First-principles data

Q: What does DFT (r2SCAN) give for Sc3Rh5 (Cmmm)?
A: The energy width ΔE of the hyperbolic window is 0.00 eV and the average interband dielectric loss factor ε″ over the 800–2500 nm band is 44.

Task: estimate the DFT (r2SCAN) result for the amorphous-SiO2/mostly crystalline HfO2 interface with a layer of indium oxide (remark: a learned potential made the glass).
Answer: threshold voltage shift -0.026 V, additional thickness 2.366 Å and formation energy E_f per cation (crystalline oxide reference) 0.322 eV